At the PBEsol+SOC level, tetragonal CrO (space group No. 131) shows a total magnetic moment of 0.00 μB per formula unit.
According to r2SCAN, tetragonal BaPd₄Al₂Si₂ (space group No. 123) has a magnetic moment of 0.00 μB/formula unit.
At the r²SCAN+U level, AgCrVO3F3 (space group P212121) shows a net magnetic moment of 0.00 μB per formula unit.
According to LDA+SOC, tetragonal MnGaGe (space group No. 129) (remark: other calculations of this phase find no net moment) has a total magnetic moment per formula unit of 1.60 μB.
At the WC level, Y2Co3Rh (space group R-3m) (remark: not the ground state) shows a magnetic moment of 2.27 μB/formula unit.
At the PBEsol level, tetragonal KNaMnH₆ (space group No. 131) (remark: another spin order may be lower) shows a M_tot per f.u. of 3.00 Bohr magnetons.
According to r2SCAN, trigonal Ni₂RuZnGa₂ (space group No. 164) has a net magnetic moment of 0.00 μB/formula unit.
According to r2SCAN, triclinic Pb₇PdCr₈O₃₂ (space group No. 1) has a total magnetic moment of 0.00 μB per formula unit.